## L21 Co2GeSc
r2SCAN results
ρ: 7.43 g/cm^3
crystal binding energy relative to isolated atoms: 4.75 eV per atom
density of states at the Fermi level: 0.23 per eV per atom

## C2GaNb4Zn in P-6m2
r2SCAN results
ρ: 7.59 g/cm^3
energy relative to competing phases: 45 meV per atom
crystal binding energy relative to isolated atoms: 6.18 eV per atom
density of states at the Fermi level: 0.37 per eV per atom

## AgCuF6S in P1
r2SCAN+rVV10 results
ρ: 4.31 g/cm^3
energy relative to competing phases: 36 meV per atom
crystal binding energy relative to isolated atoms: 3.36 eV per atom
density of states at the Fermi level: 0.08 per eV per atom

## MgCu2-type Ru2Sm
r2SCAN results
ρ: 10.8 g/cm^3

## Al5MoSc2 in I4mm
r2SCAN results
ρ: 3.911 g/cm^3
⟨dNN⟩: 2.692 Å
cell length a: 6.261 Å
c: 6.949 Å
mean first-shell distance ⟨R⟩ for the Al site: 2.839 Å

## CaLaMg2Au3Te2 in P4/nmm
r2SCAN results
ρ: 7.63 g/cm^3
crystal binding energy relative to isolated atoms: 3.72 eV per atom
density of states at the Fermi level: 0.244 per eV per atom

## 1T-TiTe2 in P-3m1
r2SCAN results
ρ: 5.82 g/cm^3
crystal binding energy relative to isolated atoms: 3.90 eV per atom
density of states at the Fermi level: 0.385 per eV per atom
measured: density 6.24 g/cm³, cohesive energy 3.84 eV per atom (heats of formation)

## Hf3Os2Ru in Cmcm
r2SCAN results
ρ: 16.03 g/cm^3
energy relative to competing phases: 459 meV per atom
crystal binding energy relative to isolated atoms: 7.31 eV per atom
density of states at the Fermi level: 0.70 per eV per atom